First-principles data

With DFT-r2SCAN, we obtain for melt-quenched amorphous NiZr (atomic ratio Ni:Zr = 63:37) (remark: a learned potential made the glass; this method failed its lab check) a total thermal conductivity (100 K) of 2.01 W/(m K), a total thermal conductivity (150 K) of 2.81 W/(m K), a total thermal conductivity (200 K) of 3.55 W/(m K), a total thermal conductivity (250 K) of 4.27 W/(m K), a total thermal conductivity (400 K) of 6.44 W/(m K) and a total thermal conductivity (500 K) of 7.90 W/(m K).
With DFT-r2SCAN, we obtain for melt-quenched amorphous WNbSi (atomic ratio W:Nb:Si = 57:12:31) (remark: a learned potential made the glass; this method failed its lab check) a total thermal conductivity (600 K) of 9.04 W/(m K).
Calculations on amorphous Ni63Al29Ta8 with DFT-r2SCAN (remark: a learned potential made the glass; some cells are partly ordered; this method failed its lab check) yield a total thermal conductivity (600 K) of 11.5 W/(m K).
Calculations on glassy ZrN (atomic ratio Zr:N = 67:33) with DFT-r2SCAN (remark: a learned potential made the glass; some cells are partly ordered; this method failed its lab check) yield a total thermal conductivity (100 K) of 1.45 W/(m K), a total thermal conductivity (150 K) of 2.05 W/(m K), a total thermal conductivity (200 K) of 2.61 W/(m K), a total thermal conductivity (250 K) of 3.15 W/(m K), a total thermal conductivity (400 K) of 4.74 W/(m K) and a total thermal conductivity (500 K) of 5.79 W/(m K).